Computed values

- Zr3Si5C8 [P-4]: r²SCAN unit cell volume (16 atoms) 199.0 Å³
- Cs2CdHgF6 [Fm-3m]: PBE unit cell volume 783.0 Å³, number of formula units Z 4
- Ta3Nb4C7 [C2/m]: PBEsol unit cell volume 307.7 Å³, number of formula units Z 2, volume per atom 10.99 Å³
- TaFe6Si6 [Cmmm]: PBE (remark: doubtful) volume of the conventional unit cell 316.9 Å³, number of atoms in the cell 26
- LaCo2B2 [I4/mmm]: LDA unit-cell volume (Z = 2) 125.4 Å³
- ThMoSi2 [Pnma]: r²SCAN unit cell volume (Z = 4) 305.4 Å³, volume per atom 19.09 Å³
- Heusler Fe2TiGa: r²SCAN unit cell volume 211.8 Å³, number of formula units Z 4
- MgBe2P2 [P-3m1]: rSCAN conventional cell volume 70.84 Å³, number of formula units Z 1, volume per atom 14.17 Å³